crystal & symmetry & theory & result \\
\hline
IrRu$_8$ & I4/mmm, #139 & GGA-PBEsol & unit cell volume (Z = 2) 242.1 Å³ \\
Nb4AsP3 & Pmm2 & GGA-PBEsol & conventional cell volume 127.4 Å³; number of atoms in the cell 8 \\
Ba$_3$Zn & P4/mmm, #123 & GGA-PBEsol & unit cell volume (4 atoms) 177.4 Å³ \\
LaWMoSi$_2$C & Pmmm, #47 & r2SCAN meta-GGA & unit cell volume 98.28 Å³; number of formula units Z 1 \\